Simulation summary

a NbPtSi/AlGaAs₂(001) Schottky junction was studied in r2SCAN with HSE06 band edges (remark: this method failed its lab check), where its n-type barrier height equals 0.95 eV and its p-type barrier height equals 0.79 eV.
Within r2SCAN+SOC, triclinic C₁₄H₁₀ClN₃O₄ [P1̄, triclinic] is found to have a valence-band spin splitting of 0.00 meV, a linear-in-k valence-band spin-splitting parameter of 0.00 eV Å, a spin-splitting energy ΔE (CB) of 0.00 meV and a spin-splitting strength α in the conduction band of 0.00 eV Å.
Within HISS, MgHg3S2SeTe [Cm] is found to have an orientationally averaged effective hole mass (harmonic average) of 0.238 mₑ and an alloy formation enthalpy from the Cm parent compounds Hg₄S₂SeTe and Mg₄S₂SeTe of 10.73 meV/atom.
Within r2SCAN, a self-trapped electron in Ba8In8O19 [Cm] (remark: no self-trapped carrier was found) is found to have an energy gain upon self-trapping of 0.00 eV.
NbCu2 [Immm] was studied in PET-OMat-S (machine-learned potential) (remark: doubtful: it relaxed to a cell whose proportions differ from the given one's by over 8%), where its lowest optical phonon frequency at Γ (imaginary shown as negative) equals 149.1 cm^-1.
Within r2SCAN+rVV10 with HSE06 band edges, the Fm3̄m Ar(100)/Fm3̄m CaSe(100) interface is found to have a valence band discontinuity ΔEv (positive if higher in the film) of -5.95 eV and a conduction band discontinuity ΔEc (positive if higher in the film) of 1.61 eV.
Within r2SCAN, trigonal cesium potassium fluoride (CsK₂F₃) [P3̄m1, trigonal] is found to have a mh (∥ ab) of 16 mₑ and a hole effective mass along c of 13 mₑ.
monazite-type calcium selenate was studied in r2SCAN, where its C46 equals -3.6 GPa.
Within an optimally tuned hybrid (PBE-based), monoclinic sodium niobium oxide (Na₂Nb₄O₁₁) [Cc, monoclinic] is found to have a tuned percentage of short-range HF exchange of 22.7 % and a position variance ⟨r²⟩ − ⟨r⟩² of the tuning Wannier function of 1.14 Å².
Within r2SCAN, tetragonal titanium nitride (Ti₄N₅) [I4/m, tetragonal] is found to have a plasma frequency along the a axis of 3.4 eV and a plasma frequency ωp along c of 3.8 eV.
Within r2SCAN+SOC, holes in MgAs2O6 [P-31m] is found to have a maximum PF/τ at 300 K of 32 ×10¹⁰ W/(m K² s), a maximum PF/τ at 600 K of 43 ×10¹⁰ W/(m K² s) and a maximum PF/τ at 900 K of 47 ×10¹⁰ W/(m K² s).
Within r2SCAN, monoclinic HoNaP₂O₇ [P2₁/c, monoclinic] is found to have a √⟨u²⟩ per Cartesian component for Na at 298 K of 0.131 Å, a √⟨u²⟩ per Cartesian component for Ho at 298 K of 0.083 Å, a √⟨u²⟩ per Cartesian component for P at 298 K of 0.083 Å and a √⟨u²⟩ per Cartesian component for O at 298 K of 0.114 Å.
Within r2SCAN, the (010) surface plane of orthorhombic Ti₃GeC [Cmcm, orthorhombic] (2 Ti termination above Ti) is found to have a vacuum work function of 3.78 eV.
hexagonal calcium rhodium tin silicide (CaRh₃SnSi) [P6̄m2, hexagonal] was studied in r2SCAN, where its Drude plasma energy ħΩ_p equals 4.55 eV, its Fermi-surface rms average of vF equals 6.59 ×10⁵ m/s, its ρ0λ product equals 16.9 ×10⁻¹⁶ Ω m², its plasma frequency along the direction where it is lowest equals 2.65 eV, its maximum plasma frequency equals 6.93 eV and its electrical resistivity times electron mean free path (ρ·λ) for transport along the best axis equals 8.10 ×10⁻¹⁶ Ω m².
Within r2SCAN, monoclinic Bi₂OF₄ [C2/c, monoclinic] is found to have a Frohlich constant for electrons of 4.11, a polaron binding energy for electrons of 213 meV, a polaron-renormalized electron effective mass of 3.4 mₑ, an αh of 7.86 and a mean energy of the longitudinal polar phonons of 49 meV.
trigonal Pu₂H₂Br₃Cl [P3m1, trigonal] was studied in r2SCAN+rVV10, where its effective mass of electrons in the (001) plane equals 15 mₑ.